Simulation summary

Within WC, FeOs3In12 (Amm2) (remark: doubtful: it includes the strain energy of another functional's geometry) is found to have an alloy formation enthalpy from the P42/mnm parent compounds OsIn3 and FeIn3 of 2.882 meV per atom.